Calculated properties

Ge1 Pd2 Si1 in P21, No. 4 by DFT-LDA → unit cell volume 117.2 Å³, number of formula units Z 2
ZrGe in Cmcm by PET-MAD-S 1.6 (machine-learned potential) → unit cell volume (8 atoms) 151.6 Å³
L10 PtPd in P4/mmm, No. 123 by DFT (PBEsol) → unit cell volume 29.48 Å³, number of atoms in the cell 2
Ba2 Mn1 O6 Ti1 in R3m, No. 160 by DFT (r2SCAN) → unit cell volume (hexagonal axes) 784.8 Å³, number of formula units Z 6
Nb1 Pd7 in I4/mmm, No. 139 by DFT (PBEsol) → unit cell volume (16 atoms) 236.5 Å³
Cu2GaAlSe4 in I-4 by r²SCAN+rVV10 → unit cell volume 343.0 Å³, number of formula units Z 2
Co9 La1 Mg2 in R-3m, No. 166 by DFT (PBEsol) → unit cell volume (hexagonal axes) 476.2 Å³, number of formula units Z 3
Au2 Hf1 Sn1 in Fm-3m, No. 225 by MACE-MPA-0 (machine-learned potential) → unit cell volume 326.7 Å³, number of formula units Z 4
Tl2Se in P63/mmc by r²SCAN+rVV10 → unit cell volume 195.4 Å³, number of atoms in the cell 6, volume per atom 32.56 Å³
Al1 Nb1 W1 in Fmm2, No. 42 by DFT (PBEsol) → unit cell volume (36 atoms) 584.7 Å³
Hf2 O7 Tm2 in Ama2, No. 40 by hybrid DFT (HSE06) → unit cell volume (44 atoms) 552.2 Å³
rock-salt RbBr in Fm-3m by PET-OMAD-S (machine-learned potential) → unit cell volume 320.7 Å³, number of formula units Z 4
O9 Se3 Sr2 Zn1 in P-1, No. 2 by DFT (r2SCAN) → unit cell volume (30 atoms) 453.9 Å³
TmHg6Tl in P-6m2 by DFT (r2SCAN) → unit cell volume 196.5 Å³, number of formula units Z 1
H2 S3 Se1 Y2 in Pm, No. 6 by r²SCAN+D3(BJ) → unit cell volume 175.5 Å³, number of formula units Z 1, volume per atom 21.93 Å³
Li4CrSbPo2O12 in P1 by DFT (r2SCAN) → unit cell volume (Z = 1) 223.8 Å³
Co2 P1 in Fm-3m, No. 225 by DFT (r2SCAN) → unit cell volume 133.1 Å³, number of formula units Z 4
ZrV2H4 in I41/a by BLYP → unit cell volume 244.2 Å³, number of atoms in the cell 28
Al2 Au4 Ba1 Sn2 Sr1 in Imma, No. 74 by DFT (PBEsol) → unit cell volume 926.4 Å³, number of atoms in the cell 40
GeSi2 in P3m1 by PET-MAD-S 1.6 (machine-learned potential) → unit cell volume (Z = 2) 125.8 Å³, volume per atom 20.97 Å³
Ti2TaNb8 in C2/m by DFT (r2SCAN) → unit cell volume 392.6 Å³, number of formula units Z 2
Al1 Co1 Nb1 in Pnma, No. 62 by MACE-MPA-0 (machine-learned potential) → unit cell volume (Z = 4) 173.2 Å³
SrO2 in Pna21 by rev-vdW-DF2 → unit cell volume (12 atoms) 177.7 Å³
Cl4 Cs2 Hg1 in Ama2, No. 40 by r²SCAN+rVV10 → unit cell volume (Z = 4) 1006 Å³